compound & space group & method & remark & total magnetic moment per formula unit [μB] \\
\hline
FeNiB2 & P2/c & DFT (LDA) & - & 0.25 \\
ruthenium dioxide (RuO2) & P42/mnm, #136 & revPBE+D3 & - & 0.00 \\
Gd3AlO & Pm-3m & DFT-r2SCAN & - & 0.00 \\
GdW2O6N & Pa-3, #205 & DFT-r2SCAN & the magnetic order is undecided & 7.0 \\
SrCuMn2O5 & Pnma, #62 & DFT-r2SCAN & - & 0.00 \\
CoCu & Pmmn, #59 & RPBE & another spin order may be lower & 1.65 \\
V2S2SeTe & P3m1, #156 & DFT (LDA) & - & 0.00 \\
EuSiN2 & I-42d, #122 & DFT-r2SCAN & - & 7.0 \\
orthorhombic platinum monogermanide & - & DFT-r2SCAN & - & 0.00 \\
CoPt5Zn4 & P4/mmm, #123 & rVV10 & - & 2.40 \\
Pb2SnF6 & Cmcm & DFT-PBE & - & 0.00 \\
Cs2SnO3 & Cmcm & DFT-r2SCAN & - & 0.00 \\
Mn4CuGaC2 & P-6m2, #187 & DFT-r2SCAN & other calculations of this phase find no net moment & 10.30 \\
MgGe4Te2 & R-3m, #166 & r²SCAN+rVV10 & - & 0.00 \\
CoNiInSb & Pmma, #51 & DFT-PBEsol & another spin order may be lower & 0.66 \\
Mn3FeGaS6 & P63, #173 & DFT-r2SCAN & - & 0.00 \\
SrMnSO6 & P312 & PBEsol+SOC & - & 3.00 \\
Zr2TaMn3 & P4/mmm, #123 & DFT (LDA) & - & 0.00 \\
La2OsB10 & Pbam, #55 & DFT-r2SCAN & - & 0.00 \\
spinel mercury chromium sulfide & - & DFT-PBE & - & 6.00 \\
Pb2InSbTe4 & R-3m, #166 & r²SCAN+rVV10 & - & 0.00 \\
Sr2AuUS5 & Cmc21, #36 & DFT-r2SCAN & - & 1.35 \\
SrCa2SnTe4 & I4/mmm & DFT-r2SCAN & - & 0.00 \\
CuFeCl4 & P-42c, #112 & r²SCAN+U+rVV10 & - & 0.00 \\